First-principles data

Al3Co2Pt, (110)-cut slab, thickness: approx. 8 Å, indexing: ordered cell | PBEsol+DMFT | electronic specific heat coefficient C_el/T 20.112 mJ/(mol K²)